{"compound": "rhombohedral lanthanum yttrium scandium selenide LaY2ScSe6", "space_group": "R3, #146", "method": "r2SCAN+rVV10", "bulk over shear modulus": 2.97, "longitudinal sound speed [km/s]": 4.31, "transverse sound speed [km/s]": 2.08, "mean sound speed [km/s]": 2.33, "Debye temperature [K]": 228, "minimum lattice thermal conductivity [W/(m K)]": 0.50}
{"compound": "monoclinic zirconium titanium sulfide Zr2TiS6", "space_group": "C2/m, #12", "method": "r2SCAN+rVV10", "bulk over shear modulus": 1.46, "longitudinal sound speed [km/s]": 4.53, "transverse sound speed [km/s]": 2.71, "mean sound speed [km/s]": 3.00, "Debye temperature [K]": 320, "minimum lattice thermal conductivity [W/(m K)]": 0.71}
{"compound": "Sr8Ca2La", "space_group": "C2/m", "method": "r2SCAN meta-GGA", "remark": "metallic, and in good metals electrons carry most of the heat", "bulk over shear modulus": 1.99, "longitudinal sound speed [km/s]": 2.92, "transverse sound speed [km/s]": 1.60, "mean sound speed [km/s]": 1.79, "Debye temperature [K]": 142, "minimum lattice thermal conductivity [W/(m K)]": 0.24}
{"compound": "monoclinic rubidium potassium thallium bromide Rb3K2TlBr6", "space_group": "C2/m, #12", "method": "r2SCAN+rVV10", "bulk over shear modulus": 2.22, "longitudinal sound speed [km/s]": 2.72, "transverse sound speed [km/s]": 1.45, "mean sound speed [km/s]": 1.62, "Debye temperature [K]": 144, "minimum lattice thermal conductivity [W/(m K)]": 0.28}